r2SCAN predicts that Sn<sub>8</sub>CoY<sub>4</sub> (space group Pmm2) has an average Bader volume of Y of 17.3 Å3, an average Bader volume of Co of 16.3 Å3 and an average Bader volume of Sn of 29.9 Å3.
r2SCAN predicts that Rb2AgF6 (space group C2/m) has a V/N of 16.5 Å^3/atom.
r2SCAN+rVV10 predicts that Sn<sub>3</sub>MgBr<sub>8</sub> (space group C222) has an electron effective mass m* of 0.30 m_0.
r2SCAN+rVV10 gives CeSeCl (space group P2<sub>1</sub>/c) a density-of-states mass of conduction electrons of 16 m_0, an effective density of states for electrons at room temperature of 1.6e+21 per cm³, a splitting between the lowest CB and the next like-spin CB of 0.00 eV, a separation between the spin-up and spin-down conduction band minima of 0.70 eV, a hole DOS mass m<sub>dh</sub> of 24 m_0 and a N<sub>v</sub> at room temperature of 2.9e+21 per cm³.
r2SCAN+rVV10 gives SrCaZnSbAs (space group Cmc21) an incompressibility of 48 GPa.
HSE06 predicts that interstitial N in amorphous SrTiO3 (mean over sites) (remark: this method failed its lab check; a learned potential made the glass) has a defect U_eff, charge state 0 of 0.36 eV, a defect U_eff, charge state -1 of 0.97 eV and a defect U_eff, charge state -2 of -1.12 eV.
r2SCAN+rVV10 with HSE06 band edges predicts that a rhodium silicide (100) contact on Si<sub>2</sub>CN<sub>4</sub>(100) (remark: this method failed a lab check: a barrier's change between two metals on one substrate) has a barrier height Φ<sub>Bn</sub> of 3.41 eV and a barrier height Φ<sub>Bp</sub> of 2.36 eV.
r2SCAN+rVV10 gives PaInTl<sub>2</sub>Te<sub>4</sub> (space group P2/m) a plasma energy of 1.76 eV, an RMS Fermi velocity of 3.47 ×10⁵ m/s, a resistivity–mean free path product (ρλ) of 58.6 ×10⁻¹⁶ Ω m², a smallest principal plasma frequency of 0.90 eV, a largest principal value of ω<sub>p</sub> of 2.52 eV and an electrical resistivity times electron mean free path (ρ·λ) for transport along the best axis of 29.0 ×10⁻¹⁶ Ω m².
r2SCAN predicts that SrCaRh2Si2 (space group P4mm) has a R at λ = 450 nm of 33 %, a R at λ = 550 nm of 47 %, a R at λ = 633 nm of 52 % and a R at λ = 650 nm of 52 %.
r2SCAN gives In<sub>5</sub>HfSc<sub>6</sub> (space group Immm) a plasma energy of 1.95 eV, an RMS Fermi velocity of 2.19 ×10⁵ m/s, a resistivity–mean free path product (ρλ) of 31.0 ×10⁻¹⁶ Ω m², a smallest principal plasma frequency of 1.72 eV, a largest principal value of ω<sub>p</sub> of 2.27 eV and an electrical resistivity times electron mean free path (ρ·λ) for transport along the best axis of 24.2 ×10⁻¹⁶ Ω m².
HSE06 gives C12H10Hg (space group P21/c) a calculated band-gap energy of 4.71 eV.
r2SCAN predicts that W2CoPt8 (space group C2/m) has a saturation magnetic polarisation J<sub>s</sub> of 0.16 T and a spin polarization of the density of states at the Fermi level of 1 %.
r2SCAN predicts that Ti<sub>4</sub>SiAsN<sub>2</sub> (space group P-6m2) has a calculated band-gap energy of 0.00 eV.
r2SCAN predicts that PdNiBa<sub>2</sub>N (space group P4/mmm) has a Ni quadrupolar coupling constant C<sub>Q</sub> (absolute value) of 11.2 MHz, a maximum nickel nuclear quadrupole resonance (NQR) frequency of 5.61 MHz, a principal EFG component V<sub>zz</sub> at the N site of -2.56 ×10²¹ V/m², an electric field gradient asymmetry η at the nitrogen nucleus of 0.00, a N quadrupolar coupling constant C<sub>Q</sub> (absolute value) of 1.26 MHz and a maximum nitrogen nuclear quadrupole resonance (NQR) frequency of 0.948 MHz.
PET-OMAD-S (machine-learned potential) gives SnCu<sub>3</sub> (space group P6<sub>3</sub>/mmc) (+1.5% shear strain between [1-100] and [11-20]) a lowest Γ-point phonon frequency excluding acoustic modes (imaginary reported as negative) of 91.12 cm^-1.
r2SCAN+rVV10 predicts that NbOIBrCl (space group C2) has an electron effective mass m* of 6.90 m_0.